DFT results

- tetragonal AuKSe2 (space group #127): PBEsol lowest optical phonon frequency at Γ (imaginary shown as negative) 19.97 cm^-1
- tetragonal VCdAg2Te4 (space group #121), -1.5% uniaxial strain along [001], other dimensions held: PBEsol lowest optical phonon frequency at Γ (imaginary shown as negative) 27.04 cm^-1
- Re5Ga (space group Cmmm), +3% biaxial strain in the (100) plane, other dimensions held: PBEsol lowest optical phonon frequency at Γ (imaginary shown as negative) 34.82 cm^-1
- hexagonal WVSe2Te2 (space group #187): rVV10 lowest optical phonon frequency at Γ (imaginary shown as negative) 20.41 cm^-1
- MgSnO2 (space group I4mm), -0.5% biaxial strain in the (100) plane: rVV10 lowest optical phonon frequency at Γ (imaginary shown as negative) 200.0 cm^-1
- CaPdCu (space group Imma): PET-OMat-S (machine-learned potential) lowest optical phonon frequency at Γ (imaginary shown as negative) 95.37 cm^-1
- orthorhombic tin(II) selenide (SnSe) (space group #42), at 1 GPa: r2SCAN+rVV10 lowest optical phonon frequency at Γ (imaginary shown as negative) 21.17 cm^-1
- rhombohedral RbSbTe2 (space group #166): PET-OMat-S (machine-learned potential) lowest optical phonon frequency at Γ (imaginary shown as negative) 52.39 cm^-1
- tetragonal InPtY2 (space group #123): PBEsol lowest optical phonon frequency at Γ (imaginary shown as negative) 72.01 cm^-1
- rhombohedral Ga3RuMg2 (space group #166), -3% biaxial strain in the (0001) plane: HSE06 lowest optical phonon frequency at Γ (imaginary shown as negative) 55.97 cm^-1
- cubic TiWTa2 (space group #225): PBEsol lowest optical phonon frequency at Γ (imaginary shown as negative) 123.5 cm^-1
- hexagonal AlTa2ZrC2 (space group #186): PBEsol lowest optical phonon frequency at Γ (imaginary shown as negative) 50.19 cm^-1, 300 K lattice-scattering resistivity in the basal plane 20.86 μΩ-cm, ρc (phonon-limited, 300 K) 43.59 μΩ-cm, λep 0.283, electron mean free path at 300 K 8.610 nm
- orthorhombic Ni5CoFe4Mn2 (space group #25): MEAM (force field) lowest optical phonon frequency at Γ (imaginary shown as negative) -32.24 cm^-1
- tetragonal AgLaSi (space group #119): MACE-MPA-0 (machine-learned potential) lowest optical phonon frequency at Γ (imaginary shown as negative) 70.99 cm^-1
- cubic HgBe3Te4 (space group #215), +3% biaxial strain in the (110) plane, other dimensions held: r²SCAN lowest optical phonon frequency at Γ (imaginary shown as negative) 51.85 cm^-1
- chalcostibite copper antimony disulphide, -2.4% biaxial strain in the (001) plane: PET-OMat-S+D3(BJ) (machine-learned potential) lowest optical phonon frequency at Γ (imaginary shown as negative) 26.39 cm^-1
- orthorhombic AsPO4 (space group #63): r²SCAN (remark: doubtful: two programs disagree under PBEsol) lowest optical phonon frequency at Γ (imaginary shown as negative) -102.0 cm^-1
- tetragonal Al2InP2As (space group #119): PBEsol lowest optical phonon frequency at Γ (imaginary shown as negative) 77.36 cm^-1, average ε∞ 9.534, static refractive index n(0) averaged over directions 3.088
- rhombohedral AlBiF6 (space group #148), at 12 GPa: r²SCAN lowest optical phonon frequency at Γ (imaginary shown as negative) 87.86 cm^-1
- TiZrMo2Si2 (space group I4mm), on the lattice of TiZrTa2Si2: MACE-MPA-0 (machine-learned potential) lowest optical phonon frequency at Γ (imaginary shown as negative) 76.35 cm^-1
- trigonal Al4Ga4TeSe7 (space group #156), +2% uniaxial strain along [11-20], other dimensions held: rVV10 lowest optical phonon frequency at Γ (imaginary shown as negative) 12.04 cm^-1
- MgZnSeTe (space group R3m), -1.6% biaxial strain in the (0001) plane: PBEsol lowest optical phonon frequency at Γ (imaginary shown as negative) 45.07 cm^-1
- tetragonal Zr2Hf2CN3 (space group #99): HSE06 lowest optical phonon frequency at Γ (imaginary shown as negative) 116.8 cm^-1
- rhombohedral In4GaAs3P2 (space group #160): vdW-DF2 lowest optical phonon frequency at Γ (imaginary shown as negative) 30.40 cm^-1